Computed values

crystal; space group; system; theory; theoretical bandgap energy [eV]
NOSb; No. 24; -4.5% uniaxial strain along [001], other dimensions held; DFT-LDA; 0.90
Bi25FeO39; P1; -; HSE06 hybrid DFT; 3.33